Calculations on cubic MoZn₇ in No. 225 with DFT-r2SCAN yield an electron-phonon coupling constant λ of 0.279 and an electrons' mean free path at 300 K of 10.66 nm.